First-principles data

r2SCAN+rVV10 run on La6BiSb3As2 (C2/m) finished: volume of the unit cell (Z = 2) = 797.3 Å³
SG4 run on AlCl4Cu (I-4) finished: volume of the unit cell = 317.8 Å³, number of atoms in the cell = 12, volume per atom = 26.48 Å³
DFT (r2SCAN) run on Co2Ni9Rh (P4/mmm) finished: volume of the unit cell = 131.2 Å³, number of formula units Z = 1
r2SCAN+rVV10 run on InO8TlW2 (P-3m1) finished: volume of the unit cell = 216.8 Å³, number of formula units Z = 1
r2SCAN+rVV10 run on Ca2S6Tl3U (C2/m) finished: volume of the unit cell (24 atoms) = 624.2 Å³
DFT (PBE) run on LiNaO6V2 (C2/c) finished: volume of the unit cell = 571.6 Å³, number of atoms in the cell = 40, volume per atom = 14.29 Å³
SevenNet-l3i5 (machine-learned potential) run on Sn2Ni4SeS5 (Cm) (remark: doubtful: it relaxed to a cell whose proportions differ from the given one's by over 8%) finished: volume of the unit cell (24 atoms) = 454.2 Å³
r2SCAN+U run on MnO3Tc (R3) finished: volume of the unit cell (hexagonal axes) = 685.2 Å³, number of atoms in the cell = 60
DFT (r2SCAN) run on Ba2IrO6Pt (Fm-3m) finished: volume of the unit cell = 539.1 Å³, number of formula units Z = 4
hybrid DFT (HSE06) run on Cd5MgSSe5 (R3) finished: volume of the unit cell (hexagonal axes) = 1006 Å³, number of atoms in the cell = 36
DFT (r2SCAN) run on CsLiNaP (R3m) finished: volume of the unit cell (hexagonal axes) = 368.1 Å³, number of atoms in the cell = 12
r2SCAN+rVV10 run on In2SeTe (P-6m2) finished: volume of the unit cell (8 atoms) = 259.7 Å³
DFT-LDA run on Au2Nb (P6/mmm) finished: volume of the unit cell = 49.38 Å³, number of atoms in the cell = 3, volume per atom = 16.46 Å³
DFT (r2SCAN) run on WNiP2 (P63/mmc) finished: volume of the unit cell = 107.4 Å³, number of formula units Z = 2, volume per atom = 13.43 Å³
r2SCAN+rVV10 run on C13H9FN2O4 (P21) finished: volume of the unit cell (Z = 2) = 551.0 Å³
N12 run on CaH6IrRb (F-43m) finished: volume of the unit cell = 450.5 Å³, number of formula units Z = 4, volume per atom = 12.51 Å³
DFT (r2SCAN) run on Ga3La2O10Pd11Th4 (P4mm) finished: volume of the unit cell = 940.2 Å³, number of formula units Z = 2, volume per atom = 15.67 Å³
DFT (PBEsol) run on Cd3S2Se (C2/c) finished: volume of the unit cell (24 atoms) = 496.4 Å³
MACE-MPA-0+D3(BJ) (machine-learned potential) run on ilmenite-type CaPbO3 (R-3) finished: volume of the unit cell (hexagonal axes, 30 atoms) = 435.0 Å³
DFT (PBEsol) run on Mo2S4Ti (C2/m) finished: volume of the unit cell = 222.4 Å³, number of atoms in the cell = 14
SevenNet-l3i5 (machine-learned potential) run on N5Nb2V3 (P-6m2) finished: volume of the unit cell = 97.35 Å³, number of formula units Z = 1
DFT (r2SCAN) run on Na6CoSe4 (P63mc) finished: volume of the unit cell (22 atoms) = 529.3 Å³
DFT (r2SCAN) run on ScCuBeP2 (P3m1) finished: volume of the unit cell (5 atoms) = 74.65 Å³, volume per atom = 14.93 Å³
DFT (r2SCAN) run on Fe2LaNSi (Cmcm) finished: volume of the unit cell = 299.0 Å³, number of atoms in the cell = 20, volume per atom = 14.95 Å³